First-principles data

Q: What does PBEsol+DMFT give for TiCr$_2$VC$_2$ in No. 194?
A: The highest long-lived on-site d-electron moment in the paramagnetic (PM) phase is 0.505 μB, the instantaneous d-shell moment (maximum over sites) is 2.012 μB and the effective mass enhancement is 1.387.

Task: estimate the r²SCAN result for Nb$_2$Si$_2$O$_8$(SO$_4$) in No. 9.
Answer: main component V$_{zz}$ of the EFG tensor at S -1.79 ×10²¹ V/m², EFG asymmetry parameter η at the S site 0.63, S NQCC (absolute value) 3.01 MHz and S NQR frequency ν$_{NQR}$ (highest line) 1.60 MHz